Simulation summary

hafnium vanadium silicide (HfV3Si8) (space group Amm2) by PET-OMat-S (machine-learned potential) => cell volume (Z = 2) 333.6 Å³
Sc2AlIn intermetallic (space group Fm-3m) by r²SCAN => unit cell volume 333.1 Å³, number of formula units Z 4
lanthanum yttrium germanide (LaYGe3) (space group C2221) by r²SCAN => cell volume V (Z = 4) 488.4 Å³
magnesium zirconium oxide (MgZrO3) (space group R3c) by r²SCAN => cell volume V (hexagonal axes, Z = 6) 344.7 Å³, volume per atom 11.49 Å³
Mg2RuB2 (space group P4/mbm) by r²SCAN => conventional cell volume (10 atoms) 117.4 Å³, volume per atom 11.74 Å³
indium gallium aluminum arsenide (InGa2Al2As5) (space group Imm2) by GGA-PBE => unit cell volume 494.7 Å³, number of formula units Z 2
neodymium magnesium aluminum sulfide (Nd3MgAlS7) (space group P63) by r²SCAN => unit cell volume 536.4 Å³, number of atoms in the cell 24, volume per atom 22.35 Å³
Mo4C15O4N3Cl8 (space group Amm2) by r²SCAN+rVV10 => volume of the conventional unit cell 950.0 Å³, number of formula units Z 2
Na3SbS2Se2 (space group Fmm2) by r²SCAN+D3(BJ)-ATM => volume of the unit cell (Z = 4) 776.8 Å³
RuRhP (space group F-43m) by PET-OMAD-S (machine-learned potential) => unit cell volume (12 atoms) 164.6 Å³
R8 Ge (space group R-3) by GGA-PBE => unit cell volume (hexagonal axes) 517.9 Å³, number of atoms in the cell 24
strontium magnesium antimonide (SrMg2Sb2) (space group I4/mmm) by GGA-PBEsol => unit cell volume (Z = 2) 285.6 Å³
HgSiF6 (space group P4/mmm) by r²SCAN+D3(BJ) => unit-cell volume (8 atoms) 144.8 Å³
Ga5N2As2Sb (space group R3m) by GGA-PBEsol => unit-cell volume (hexagonal axes) 564.6 Å³, number of atoms in the cell 30, volume per atom 18.82 Å³
Hf4GaAlN2 (space group Amm2) by r²SCAN => volume of the unit cell 246.5 Å³, number of atoms in the cell 16, volume per atom 15.41 Å³
ordered Cd0.75Zn0.25S0.75Se0.25 (space group R3m) by GGA-PBEsol => cell volume (hexagonal axes, 24 atoms) 465.7 Å³, volume per atom 19.41 Å³